Crystal; Symmetry; Functional; ΔE_mix vs. Pm-3m PdCu and Pm-3m PdAg [meV atom⁻¹]
Pd3CuAg2; P-3m1; RPA@r2SCAN; 38.41